Calculations on Cu₃SeS (space group P6₃mc) with r2SCAN meta-GGA yield a ΔE_hull of 51 meV atom⁻¹, a cohesive energy (E_coh) of 3.61 eV per atom, an electronic DOS g(EF) of 0.57 per eV per atom, a Sommerfeld parameter γ from the bare DOS at EF of 6.70 mJ/(mol K²) and a theoretical density of 5.93 g/cm3.

With r2SCAN meta-GGA, we obtain for Y₃NiSn₅ (space group P6̄2m) a ΔE_hull of 107 meV atom⁻¹, a cohesive energy (E_coh) of 4.26 eV per atom, an electronic DOS g(EF) of 0.63 per eV per atom, a Sommerfeld parameter γ from the bare DOS at EF of 13.41 mJ/(mol K²), a theoretical density of 6.94 g/cm3 and a formation energy E_f calculated with spin–orbit coupling (SOC) of -0.562 eV per atom.

Calculations on CaMnCoGe2 (space group I-4m2) with r2SCAN meta-GGA yield a ΔE_hull of 48 meV atom⁻¹, a cohesive energy (E_coh) of 3.98 eV per atom, an electronic DOS g(EF) of 0.32 per eV per atom, a Sommerfeld parameter γ from the bare DOS at EF of 3.85 mJ/(mol K²) and a theoretical density of 5.74 g/cm3.

Calculations on BaAu₆Sb₂ (space group P4/mmm) with r2SCAN meta-GGA yield a ΔE_hull of 62 meV atom⁻¹, a cohesive energy (E_coh) of 3.38 eV per atom, an electronic DOS g(EF) of 0.25 per eV per atom, a Sommerfeld parameter γ from the bare DOS at EF of 5.22 mJ/(mol K²), a theoretical density of 12.34 g/cm3 and a formation energy E_f calculated with spin–orbit coupling (SOC) of -0.302 eV per atom.

Calculations on Ra₂NiPaO₆ (space group Fm3̄m) with r2SCAN+U yield a ΔE_hull of 7 meV atom⁻¹, an electronic DOS g(EF) of 0.19 per eV per atom, a Sommerfeld parameter γ from the bare DOS at EF of 4.5 mJ/(mol K²), a theoretical density of 9.22 g/cm3 and a formation energy E_f calculated with spin–orbit coupling (SOC) of -2.897 eV per atom.

Calculations on Ba₃Pd₇Sn₂ (space group R3̄m) with r2SCAN meta-GGA yield a ΔE_hull of 72 meV atom⁻¹, a cohesive energy (E_coh) of 4.06 eV per atom, an electronic DOS g(EF) of 0.38 per eV per atom, a Sommerfeld parameter γ from the bare DOS at EF of 10.8 mJ/(mol K²), a theoretical density of 8.71 g/cm3 and a formation energy E_f calculated with spin–orbit coupling (SOC) of -0.615 eV per atom.

With r2SCAN meta-GGA, we obtain for RuIrB₂ (space group P6̄m2) a ΔE_hull of 21 meV atom⁻¹, a cohesive energy (E_coh) of 6.75 eV per atom, an electronic DOS g(EF) of 0.30 per eV per atom, a Sommerfeld parameter γ from the bare DOS at EF of 2.88 mJ/(mol K²), a theoretical density of 12.62 g/cm3 and a formation energy E_f calculated with spin–orbit coupling (SOC) of -0.292 eV per atom.

Calculations on Co₄NiPt (space group P6/mmm) with r2SCAN meta-GGA yield a ΔE_hull of 52 meV atom⁻¹, a cohesive energy (E_coh) of 4.91 eV per atom, an electronic DOS g(EF) of 0.66 per eV per atom, a Sommerfeld parameter γ from the bare DOS at EF of 9.36 mJ/(mol K²), a theoretical density of 11.51 g/cm3 and a formation energy E_f calculated with spin–orbit coupling (SOC) of -0.030 eV per atom.

With r2SCAN meta-GGA, we obtain for Ni₂RhZn₆ (space group P3̄m1) a ΔE_hull of 88 meV atom⁻¹, a cohesive energy (E_coh) of 2.83 eV per atom, an electronic DOS g(EF) of 0.49 per eV per atom, a Sommerfeld parameter γ from the bare DOS at EF of 10.44 mJ/(mol K²) and a theoretical density of 8.86 g/cm3.

Calculations on Ta₄NbSe₁₀ (space group R3m) with r2SCAN+rVV10 yield a ΔE_hull of 1 meV atom⁻¹, a cohesive energy (E_coh) of 5.43 eV per atom, an electronic DOS g(EF) of 0.44 per eV per atom, a Sommerfeld parameter γ from the bare DOS at EF of 15.6 mJ/(mol K²), a theoretical density of 7.94 g/cm3 and a formation energy E_f calculated with spin–orbit coupling (SOC) of -0.950 eV per atom.

With r2SCAN+rVV10, we obtain for FrInO (space group Cmce) a ΔE_hull of 0.0 meV atom⁻¹, an electronic DOS g(EF) of 0.018 per eV per atom, a Sommerfeld parameter γ from the bare DOS at EF of 0.12 mJ/(mol K²), a theoretical density of 7.06 g/cm3 and a formation energy E_f calculated with spin–orbit coupling (SOC) of -1.257 eV per atom.

Calculations on Ni₉RhPt₂ (space group P4/mmm) with r2SCAN meta-GGA yield a ΔE_hull of 4 meV atom⁻¹, a cohesive energy (E_coh) of 4.95 eV per atom, an electronic DOS g(EF) of 1.19 per eV per atom, a Sommerfeld parameter γ from the bare DOS at EF of 33.7 mJ/(mol K²), a theoretical density of 12 g/cm3 and a formation energy E_f calculated with spin–orbit coupling (SOC) of -0.055 eV per atom.

Calculations on CaRu₄Sb₁₂ (space group Im3̄) with r2SCAN meta-GGA yield a ΔE_hull of 5 meV atom⁻¹, a cohesive energy (E_coh) of 3.73 eV per atom, an electronic DOS g(EF) of 0.51 per eV per atom, a Sommerfeld parameter γ from the bare DOS at EF of 20.6 mJ/(mol K²), a theoretical density of 7.77 g/cm3 and a formation energy E_f calculated with spin–orbit coupling (SOC) of -0.324 eV per atom.

Calculations on LaPtAl (space group Pbcm) with r2SCAN meta-GGA yield a ΔE_hull of 54 meV atom⁻¹, a cohesive energy (E_coh) of 5.47 eV per atom, an electronic DOS g(EF) of 0.62 per eV per atom, a Sommerfeld parameter γ from the bare DOS at EF of 4.35 mJ/(mol K²), a theoretical density of 9.01 g/cm3 and a formation energy E_f calculated with spin–orbit coupling (SOC) of -1.062 eV per atom.

With r2SCAN meta-GGA, we obtain for Zr2RhGa (space group P21/m) a ΔE_hull of 66 meV atom⁻¹, a cohesive energy (E_coh) of 5.65 eV per atom, an electronic DOS g(EF) of 0.83 per eV per atom, a Sommerfeld parameter γ from the bare DOS at EF of 7.80 mJ/(mol K²) and a theoretical density of 7.78 g/cm3.

With r2SCAN meta-GGA, we obtain for VFe₆Pd₁₂ (space group R3̄) a ΔE_hull of 38 meV atom⁻¹, a cohesive energy (E_coh) of 4.46 eV per atom, an electronic DOS g(EF) of 0.61 per eV per atom, a Sommerfeld parameter γ from the bare DOS at EF of 27.4 mJ/(mol K²) and a theoretical density of 10.26 g/cm3.